First-principles data

When cubic MgLa7 (Fm-3m) is calculated with HSE06, the average DOS within approximately ±0.4 eV of the Fermi level is 1.024 states/eV per atom.
When Br substituting for S in TaSn3SSe7 (P3m1) (1 in 4) is calculated with rVV10, the average DOS within approximately ±0.4 eV of the Fermi level is 0.330 states/eV per atom.
When a neutral W vacancy defect (next to 4 Ta, 3 Ti and 1 W) in trigonal TiTaW2 (P-3m1) (36-atom cell) is calculated with PBEsol, the average DOS within approximately ±0.4 eV of the Fermi level is 1.048 states/eV per atom.
We ran SCAN+rVV10 on a neutral Ca vacancy defect in tetragonal Ca2AuGa (P4/mmm) (32-atom cell) and found that its average DOS within approximately ±0.4 eV of the Fermi level is 0.525 states/eV per atom.
We ran HISS on tetragonal ordered Hf0.2Zr0.2Ti0.6N (I4mm) and found that its average DOS within approximately ±0.4 eV of the Fermi level is 0.327 states/eV per atom.
When a Sc substitutional on Zr in tetragonal Zr2Pd9Zn (P4/mmm) (1 in 4) is calculated with mBEEF, the average DOS within approximately ±0.4 eV of the Fermi level is 0.564 states/eV per atom.
When V2S (P4/nmm) is calculated with rVV10, the average DOS within approximately ±0.4 eV of the Fermi level is 0.805 states/eV per atom.
We ran PBEsol on a N substitutional on O (4-fold site) in monoclinic La2Ni2O5 (C2/c) (1 in 20) (remark: doubtful: the moment doesn't fit the electron count, so bands are partly filled on this k-mesh) and found that its average DOS within approximately ±0.4 eV of the Fermi level is 0.301 states/eV per atom, its degree of spin polarisation around E_F is -37.40 %, its net spin magnetic moment per cell is 5.506 μB and its max. atomic spin moment m_s is 0.974 μB.
When orthorhombic Zr3Bi2Sb (Cmcm) (-1.5% uniaxial strain along [010]) is calculated with LDA, the average DOS within approximately ±0.4 eV of the Fermi level is 0.652 states/eV per atom.
We ran PBEsol on a Sr substitutional on Ba in cubic Ba4Fe3PbO12 (Im-3m) (1 in 8) and found that its average DOS within approximately ±0.4 eV of the Fermi level is 0.260 states/eV per atom, its net spin magnetic moment per cell is 23.09 μB and its max. atomic spin moment m_s is 2.914 μB.
When bilayer nickelate La326 (at 4 GPa) is calculated with r²SCAN, the average DOS within approximately ±0.4 eV of the Fermi level is 0.188 states/eV per atom.
When Nb17O47 (P2/m) is calculated with PBEsol, the average DOS within approximately ±0.4 eV of the Fermi level is 0.546 states/eV per atom.
We ran SCAN+rVV10 on a Se substitutional on Te (site 8 of 8) in triclinic TiHf2NbTe8 (P1) (1 in 16) (remark: doubtful: the cell isn't fully relaxed) and found that its average DOS within approximately ±0.4 eV of the Fermi level is 0.431 states/eV per atom.
When orthorhombic Ta6NbWC8 (Immm) is calculated with revTPSS, the average DOS within approximately ±0.4 eV of the Fermi level is 0.333 states/eV per atom.
When tetragonal platinum monoboride (I4/mmm) is calculated with HSE06, the average DOS within approximately ±0.4 eV of the Fermi level is 0.076 states/eV per atom.
When triclinic C12H12Br4CuN2 (P-1) (on the lattice of C12H12Cl4CuN2) is calculated with r2SCAN+D3(BJ)-ATM (remark: doubtful: a missing or small moment may come from starting with too little spin, or none), the average DOS within approximately ±0.4 eV of the Fermi level is 0.083 states/eV per atom.